With PBEsol+DMFT, we obtain for ZnCo2Si (P4/mmm) an electronic heat capacity coefficient γ of 7.844 mJ/(mol K²).
Calculations on CrIr5 (Cmmm) with r2SCAN meta-GGA yield an energy above hull of 22 meV/atom, a cohesive energy of 6.67 eV/atom, a states at Fermi level of 0.75 per eV per atom, an unenhanced Sommerfeld coefficient of 10.62 mJ/(mol K²), a density of 20.13 g/cm³ and a formation energy with spin-orbit coupling of -0.160 eV/atom.
With r2SCAN+rVV10, we obtain for zinc indium telluride (ZnIn2Te4) (I-4) an isochoric heat capacity (50 K) of 85.4 J/(mol K), an isochoric heat capacity (100 K) of 137.2 J/(mol K), an isochoric heat capacity (200 K) of 163.8 J/(mol K), an isochoric heat capacity (298 K) of 169.4 J/(mol K), an isochoric heat capacity (600 K) of 173.6 J/(mol K) and an isochoric heat capacity (1000 K) of 174.3 J/(mol K).
With r2SCAN meta-GGA, we obtain for CuYS2 (Pnma) a vibrational entropy (50 K) of 15.2 J/(mol K), a vibrational entropy (100 K) of 45.2 J/(mol K), a vibrational entropy (200 K) of 96.0 J/(mol K), a vibrational entropy (298 K) of 131.2 J/(mol K), a vibrational entropy (600 K) of 198.4 J/(mol K) and a vibrational entropy (1000 K) of 248.4 J/(mol K).
With PBEsol+DMFT, we obtain for Ti2Ta2N3 (Fmmm) an electronic heat capacity coefficient γ of 9.380 mJ/(mol K²).
With r2SCAN+rVV10, we obtain for InZnSb2 (I-42d) an energy above hull of 92 meV/atom, a cohesive energy of 2.52 eV/atom, a states at Fermi level of 0.55 per eV per atom, an unenhanced Sommerfeld coefficient of 5.16 mJ/(mol K²), a density of 5.73 g/cm³ and a formation energy with spin-orbit coupling of -0.044 eV/atom.
With PET-OMAD-S (machine-learned potential), we obtain for Ga3BP4 (Cm) a mean linear thermal expansion coefficient at 300 K of 4.271 10⁻⁶/K, a mean Grüneisen parameter at 300 K of 0.613, a heat capacity at constant pressure at 300 K of 166.24 J/(mol K) and an entropy at 298.15 K of 186.56 J/(mol K).
Calculations on Sr2NiCuSb2 (P-6m2) with r2SCAN+rVV10 yield an energy above hull of 40 meV/atom, a cohesive energy of 3.86 eV/atom, a states at Fermi level of 0.48 per eV per atom, an unenhanced Sommerfeld coefficient of 6.84 mJ/(mol K²), a density of 5.91 g/cm³ and a formation energy with spin-orbit coupling of -0.769 eV/atom.
With r2SCAN meta-GGA, we obtain for PtRhSrSi2 (I-4m2) an energy above hull of 58 meV/atom, a cohesive energy of 5.39 eV/atom, a states at Fermi level of 0.59 per eV per atom, an unenhanced Sommerfeld coefficient of 6.95 mJ/(mol K²), a density of 8.19 g/cm³ and a formation energy with spin-orbit coupling of -0.930 eV/atom.
With PBEsol+DMFT, we obtain for Ti2ZrSi2 (P4/mbm) an electronic heat capacity coefficient γ of 10.875 mJ/(mol K²).
Calculations on Rh2Al3 (P-3m1) with PBEsol+DMFT yield an electronic heat capacity coefficient γ of 7.180 mJ/(mol K²).
Calculations on Sn5Ni6Y3 (Immm) with r2SCAN meta-GGA yield an energy above hull of 17 meV/atom, a cohesive energy of 4.56 eV/atom, a states at Fermi level of 0.79 per eV per atom, an unenhanced Sommerfeld coefficient of 26.2 mJ/(mol K²), a density of 7.90 g/cm³ and a formation energy with spin-orbit coupling of -0.515 eV/atom.
With r2SCAN+rVV10, we obtain for amorphous (ZnO)0.745(SnO2)0.191(In2O3)0.064 (remark: a learned potential made the glass) a vibrational entropy at 300 K of 2.73 k_B per atom and a zero-point energy of 60.1 meV/atom.
With PET-OMat, harmonic, at constant volume, on a structure that the potential relaxed and DFT didn't, we obtain for IrCr2Se5 (P21/m) a harmonic heat capacity at 298 K by a learned potential of 188.0 J/(mol K).
Calculations on amorphous (TiO2)0.81(Nb2O5)0.107(Al2O3)0.083 with r2SCAN+rVV10 (remark: a learned potential made the glass) yield a vibrational entropy at 300 K of 2.03 k_B per atom and a zero-point energy of 76.2 meV/atom.
With r2SCAN meta-GGA, we obtain for IrMnTi2 (Fm-3m) an energy above hull of 0.0 meV/atom, a cohesive energy of 5.61 eV/atom, a states at Fermi level of 0.20 per eV per atom, an unenhanced Sommerfeld coefficient of 1.88 mJ/(mol K²), a density of 10.22 g/cm³ and a formation energy with spin-orbit coupling of -0.685 eV/atom.